[HSEsol] Zn2(NH2)F3 (P2221): total magnetic moment = 0.00 μB per formula unit
[HSEsol] Cu8In7GaSe8S8 (C2): total magnetic moment = 0.00 μB per formula unit
[r2SCAN] Nb3S4 (P63/m): total magnetic moment = 0.00 μB per formula unit
[r2SCAN] Mo4AuN2 (P63/mmc): total magnetic moment = 0.00 μB per formula unit
[r2SCAN+rVV10] Bi2HgSe4 (C2/m): total magnetic moment = 0.00 μB per formula unit
[r2SCAN] CaNiIn2 (Cmcm): total magnetic moment = 0.00 μB per formula unit
[r2SCANh] Ba15MgZr12Ti4O48 (Cm): total magnetic moment = 0.00 μB per formula unit
[r2SCAN] PtB (P63/mmc): total magnetic moment = 0.00 μB per formula unit
[r2SCAN+rVV10] Y2GaTaO7 (Imma): total magnetic moment = 0.00 μB per formula unit
[SCAN+rVV10] VW3O8 (Immm) (remark: another spin order may be lower): total magnetic moment = 0.84 μB per formula unit
[r2SCAN] MnNi12Ge3 (P4/mmm): total magnetic moment = 7.2 μB per formula unit
[PBEsol] Cd3Dy (Fm-3m) (remark: not the ground state): total magnetic moment = 4.64 μB per formula unit
[r2SCAN] V2Mn3 (C2/m): total magnetic moment = 0.00 μB per formula unit
[r2SCAN] RbGdW2O8 (C2/c): total magnetic moment = 0.00 μB per formula unit
[r2SCAN+U] KBe2MoF8 (R-3): total magnetic moment = 3.0 μB per formula unit
[r2SCAN+rVV10] ScSbTe (P4/nmm): total magnetic moment = 0.00 μB per formula unit